compound, symmetry, case, theory, computed bandgap [eV]
tetragonal scheelite BiVO4, I41/a, "+2% biaxial strain in the (001) plane, other dimensions held", GW (G0W0 from PBEsol), 3.6
Ra2NiWO6, Fm-3m, -, r²SCAN+U, 3.6